First-principles data

At the HSE06 level, an oxygen monovacancy in GeO8Ti3 in C222 (4h position, fractional coordinates 0, 0.3, 0.5) (remark: further charges may be stable) shows a double donor level (2+/+) above Ev of 3.89 eV, a double donor level (2+/+) below Ec of 0.07 eV, a donor level (+/0) above Ev of 3.95 eV and a donor level (+/0) below Ec of 0.02 eV.